DFT results

crystal & symmetry & theory & result \\
\hline
SC16 GaAs & Pa-3 & GFN1-xTB (tight binding) & volume of the unit cell 353.3 Å³; number of formula units Z 8 \\
ZnCu2SiTe3S & Pc & PBEsol & cell volume 378.1 Å³; number of formula units Z 2 \\